Calculated properties

a thermal average over PBEsol's bands (fitted to HSE06's) predicts that LiBaP [P63/mmc] (carriers: electrons) has a HSE06 conductivity effective mass of electrons of 0.445 m_e.

r²SCAN+U+rVV10 gives CuFeBr4 [P-42c] an atomic volume of 27.8 Å³/atom.

MACE-MPA-0 (machine-learned potential) gives AgNiSn2 [P-3m1] a Hill-averaged shear modulus GH of 29.35 GPa, a modulus of elasticity (Hill average) of 76.90 GPa, a second-order elastic constant C11 of 102.2 GPa, a second-order elastic constant C12 of 52.38 GPa, a second-order elastic constant C13 of 44.32 GPa and a second-order elastic constant C33 of 121.9 GPa.

In the lab, MnO2 (I4/m) shows a band gap of 1.3 eV (α). HSE06 gives α-manganese dioxide a calculated energy band gap of 3.06 eV.

PET-OMAD-S (machine-learned potential) gives Zn4Se3O [P-43m] an atomic volume of 19.3 Å³/atom.

LDA predicts that delafossite copper gallium oxide [R-3m] (under uniaxial strain of +2.4% in the [0001] direction) has an electron effective mass m* of 0.44 m_e.

rev-vdW-DF2 predicts that Ge2STe [R3m] (+1% biaxial strain in the (0001) plane, other dimensions held) has a mean distance to the closest neighbouring atom of 2.710 Å, a shortest bond length from Ge to its first coordination sphere of 2.609 Å and a maximum distance from Ge to its first-shell neighbors of 3.026 Å.

r²SCAN+rVV10 predicts that Cs2HgPdI6 [I4/mmm] has an atomic volume of 40.7 Å³/atom.

r²SCAN, averaged at 300 K gives Sr2CoO3 [C2/m] a mean hole effective mass mh* of 7.71 m_e.

r²SCAN+U gives Cr3O2 [C2/m] a maximum on-site magnetic moment of 3.07 μ_B, a saturation magnetisation μ_0M_s of 0.00 T, an absolute spin polarisation at the Fermi level of 0.0 % and an energy by which FM order is favored over the best competing order of -370.9 meV per magnetic atom.

Experiment gives NaAlO2 (Pna21) a density of 2.754 g/cm³ (orthorhombic). r²SCANh gives β-sodium aluminate a calculated minimum direct energy gap of 5.59 eV and a density ρ of 2.79 g/cm3.

r²SCAN predicts that Li9Cu5Si5 [I-4] has a net magnetic moment μ of 0.00 μB per atom.

In the lab, TaB2 (P6/mmm) at ambient pressure shows a density of 12.58 g/cm³. In the lab, TaB2 (hexagonal, P6/mmm) at ambient pressure shows a = 3.098 Å. GGA-PBEsol gives AlB2-type tantalum diboride (pressurized to 4 GPa) a unit-cell parameter a of 3.074 Å, a c lattice constant of 3.270 Å, a density ρ of 12.57 g/cm3, a mean distance to the closest neighbouring atom of 1.987 Å, a shortest bond length from Ta to its first coordination sphere of 2.413 Å and a maximum distance from Ta to its first-shell neighbors of 2.413 Å.

GGA-PBEsol predicts that ordered Sc0.5In0.5N [R3m] has a second-order elastic constant C33 of 228.2 GPa, a second-order elastic constant C44 of 35.03 GPa, a Poisson's ratio (Hill) of 0.354, a longitudinal acoustic velocity (polycrystalline average) of 6.201 km s⁻¹, a transverse acoustic velocity vT in polycrystalline form of 2.946 km s⁻¹ and a Debye characteristic temperature from elastic data of 402.4 K.

GGA-PBE gives cesium strontium bromide [Cmcm] a density ρ of 3.71 g/cm3, a signed distance to the hull of all other phases (positive above) of 5 meV/atom and a cohesive energy (E_coh) of 3.33 eV atom⁻¹.

GGA-PBE gives lithium zirconium nitride [P-3m1] (+0.8% (0001) biaxial strain) a hole effective mass (harmonic mean over directions) of 0.502 m_e.